DFT results

Q: What does r2SCAN+U give for Mn$_{5}$(AsO$_{4}$)$_{3}$Cl (P6$_{3}$/m)?
A: The volume of the unit cell is 529.6 Å³ and the number of atoms in the cell is 42.

Task: estimate the r2SCAN result for Mn2TiO6 (P42/mnm).
Answer: unit-cell volume 172.6 Å³ and number of atoms in the cell 18

Task: estimate the BEEF-vdW result for Cd$_{4}$SnTe$_{5}$ (Imm2).
Answer: cell volume 787.5 Å³ and number of atoms in the cell 20

Q: What does PET-OMat-S (machine-learned potential) give for V$_{3}$CoNi$_{2}$ (P4/mmm)?
A: The conventional cell volume is 70.81 Å³, the number of formula units Z is 1 and the volume per atom is 11.80 Å³.

Q: What does PBE give for KNbO$_{3}$ (R$\bar{3}$)?
A: The volume of the unit cell (hexagonal axes) is 469.6 Å³ and the number of atoms in the cell is 30.

Task: estimate the r2SCAN result for Ti2RuNiBi2 (I-42d).
Answer: unit cell volume (Z = 4) 464.8 Å³

Task: estimate the PBEsol result for CaHOF (R3m).
Answer: cell volume V (hexagonal axes) 160.2 Å³ and number of formula units Z 3

Q: What does r2SCAN give for ScZr$_{2}$Al$_{6}$ (P6/mmm)?
A: The volume of the conventional unit cell is 162.0 Å³, the number of formula units Z is 1 and the volume per atom is 18.00 Å³.